## NbSbTe [No. 129]
DFT-LDA results
unit cell volume (Z = 2): 135.1 Å³

## CuCl2·2H2O [No. 53]
r2SCAN+rVV10 results
unit cell volume (Z = 2): 213.7 Å³

## C3H3O3N3 [No. 155]
optB86b-vdW results
unit cell volume (hexagonal axes): 361.1 Å³
number of atoms in the cell: 36

## InAlSb2 (indium aluminum antimonide) [No. 115]
DFT (PBEsol) results
unit cell volume (4 atoms): 127.3 Å³
volume per atom: 31.83 Å³